DFT results

Calculations on Sr6Mn3RuO14 (Amm2, no. 38) with r2SCAN+U yield a hull distance of 4 meV/atom, a total density of states (TDOS) at E_F of 0.08 per eV per atom, an unrenormalized Sommerfeld coefficient γ_0 of 4.6 mJ/(mol K²) and a calculated density of 5.60 g/cm^3.

Calculations on RuRh3In4 (P4/mmm, no. 123) with r2SCAN meta-GGA yield a hull distance of 31 meV/atom, an energy of cohesion of 4.43 eV atom⁻¹, a total density of states (TDOS) at E_F of 0.27 per eV per atom, an unrenormalized Sommerfeld coefficient γ_0 of 5.04 mJ/(mol K²) and a calculated density of 10.99 g/cm^3.

With r2SCAN meta-GGA, we obtain for Sr4AuZn3 (Pmm2, no. 25) a hull distance of 5 meV/atom, an energy of cohesion of 2.24 eV atom⁻¹, a total density of states (TDOS) at E_F of 0.75 per eV per atom, an unrenormalized Sommerfeld coefficient γ_0 of 14.08 mJ/(mol K²), a calculated density of 5.00 g/cm^3 and a formation energy per atom including spin-orbit coupling of -0.363 eV atom⁻¹.

Calculations on Sc6ZnAs2 (P-62m, no. 189) with r2SCAN meta-GGA yield a hull distance of 30 meV/atom, an energy of cohesion of 4.29 eV atom⁻¹, a total density of states (TDOS) at E_F of 0.44 per eV per atom, an unrenormalized Sommerfeld coefficient γ_0 of 9.36 mJ/(mol K²) and a calculated density of 4.35 g/cm^3.

Calculations on HfZrRh (P4/mmm) with r2SCAN meta-GGA yield a hull distance of 15 meV/atom, an energy of cohesion of 6.45 eV atom⁻¹, a total density of states (TDOS) at E_F of 0.69 per eV per atom, an unrenormalized Sommerfeld coefficient γ_0 of 4.89 mJ/(mol K²), a calculated density of 10.9 g/cm^3 and a formation energy per atom including spin-orbit coupling of -0.622 eV atom⁻¹.

Calculations on Pd2Ag3Au6 (C2/m) with r2SCAN meta-GGA yield a hull distance of 9 meV/atom, an energy of cohesion of 3.49 eV atom⁻¹, a total density of states (TDOS) at E_F of 0.31 per eV per atom, an unrenormalized Sommerfeld coefficient γ_0 of 7.9 mJ/(mol K²), a calculated density of 15.33 g/cm^3 and a formation energy per atom including spin-orbit coupling of -0.098 eV atom⁻¹.

Calculations on Sc2ZrAl (I4/mmm) with r2SCAN meta-GGA yield a hull distance of 75 meV/atom, an energy of cohesion of 4.56 eV atom⁻¹, a total density of states (TDOS) at E_F of 1.06 per eV per atom, an unrenormalized Sommerfeld coefficient γ_0 of 9.96 mJ/(mol K²) and a calculated density of 4.03 g/cm^3.

With r2SCAN meta-GGA, we obtain for La2PdZn3Ge4 (P-4m2, no. 115) a hull distance of 31 meV/atom, an energy of cohesion of 3.81 eV atom⁻¹, a total density of states (TDOS) at E_F of 0.30 per eV per atom, an unrenormalized Sommerfeld coefficient γ_0 of 7.1 mJ/(mol K²) and a calculated density of 7.38 g/cm^3.

Calculations on Zr2IrGa2 (P4/mnc, no. 128) with r2SCAN meta-GGA yield a hull distance of 17 meV/atom, an energy of cohesion of 5.67 eV atom⁻¹, a total density of states (TDOS) at E_F of 0.16 per eV per atom, an unrenormalized Sommerfeld coefficient γ_0 of 1.90 mJ/(mol K²), a calculated density of 9.73 g/cm^3 and a formation energy per atom including spin-orbit coupling of -0.832 eV atom⁻¹.

With r2SCAN meta-GGA, we obtain for KNb8O14 (Pbam) a hull distance of 0.0 meV/atom, an energy of cohesion of 6.67 eV atom⁻¹, a total density of states (TDOS) at E_F of 0.14 per eV per atom, an unrenormalized Sommerfeld coefficient γ_0 of 7.6 mJ/(mol K²) and a calculated density of 5.88 g/cm^3.

Calculations on ThBiSb (P4/nmm) with r2SCAN+rVV10 yield a hull distance of 0.0 meV/atom, an energy of cohesion of 4.74 eV atom⁻¹, a total density of states (TDOS) at E_F of 0.32 per eV per atom, an unrenormalized Sommerfeld coefficient γ_0 of 2.25 mJ/(mol K²), a calculated density of 10.14 g/cm^3 and a formation energy per atom including spin-orbit coupling of -0.836 eV atom⁻¹.

With r2SCAN meta-GGA, we obtain for Y3Zn2Al (P-3m1, no. 164) a hull distance of 5 meV/atom, an energy of cohesion of 3.56 eV atom⁻¹, a total density of states (TDOS) at E_F of 0.70 per eV per atom, an unrenormalized Sommerfeld coefficient γ_0 of 9.96 mJ/(mol K²) and a calculated density of 5.11 g/cm^3.